olivine FePO4 by r²SCAN+U -> conventional cell volume 265.7 Å³, number of formula units Z 4
Au2GeSiS4 [Fmm2] by SCAN -> cell volume 667.8 Å³, number of formula units Z 4
KSrRhH6 [F-43m] by PET-OMAD-S (machine-learned potential) -> unit cell volume 450.6 Å³, number of atoms in the cell 36
NaBaTaReO6 [F-43m] by DFT-r2SCAN -> cell volume V (Z = 4) 510.4 Å³